Simulation summary

[r2SCAN+rVV10] C8H20BiCuI5N in P-1, #2: electron DOS effective mass = 3.4 m_e, CB effective density of states at 300 K = 1.6e+20 per cm³, energy separation between the two lowest conduction bands = 0.00 eV, hole effective mass = 9.0 m_e, density of states effective mass of holes = 5.7 m_e, effective valence band density of states (300 K) = 3.4e+20 per cm³
[r2SCAN] In2SnO5 in Pnma, (013) surface: surface energy per unit area = 0.98 J m⁻²
[r2SCAN] Sr2Ag5Al3 in Ibam, #72: ε′(633 nm) = -12, imaginary part of the dielectric function at 633 nm = 16
[r2SCAN] Sc5Ga2 in Ibam: calculated bandgap energy = 0.00 eV
[r2SCAN+rVV10 with HSE06 band edges] Nb2S9 in P-1, #2, substitutional Cl impurity at the S site, 2i, frac. coords. 0.4 0.09 0.21, growth conditions minimizing the defect's E_form: formation energy in the +1 charge state with the Fermi level at the valence band maximum = 0.66 eV, formation energy in the 0 charge state with the Fermi level at the valence band maximum = 0.51 eV, formation energy in the -1 charge state with the Fermi level at the valence band maximum = 1.20 eV
[HSE06 + spin-orbit coupling] ScGeSe3 in Cmc21: a-axis Seebeck coefficient αa (undoped, T = 300 K) = 4 μV K⁻¹, a-axis Seebeck coefficient αa (undoped, T = 600 K) = 6 μV K⁻¹, a-axis Seebeck coefficient αa (undoped, T = 900 K) = 6 μV K⁻¹, intrinsic Seebeck coefficient along the b axis at 300 K = 10 μV K⁻¹, intrinsic Seebeck coefficient along the b axis at 600 K = 18 μV K⁻¹, intrinsic Seebeck coefficient along the b axis at 900 K = 27 μV K⁻¹
[r2SCAN+rVV10] La3CSb in P63/mmc, #194: reflectance at 450 nm = 41 %, reflectance at 550 nm = 39 %, reflectance at 633 nm = 37 %, reflectance at 650 nm = 37 %
[r2SCAN] Nd2Co7B3 in P6/mmm: total magnetization excluding 4f moments = 5.43 μB per formula unit, magnetization excluding 4f moments = 0.44 T